Simulation summary

## ordered Sn0.5Ge0.5Se0.25Te0.75 (space group Cm, No. 8), substitutional Br impurity at the Te site (site 3 of 3), doped with 16.7% bromine
r²SCAN results
average distance from the dopant site to its 6 nearest neighbors: 3.203 angstrom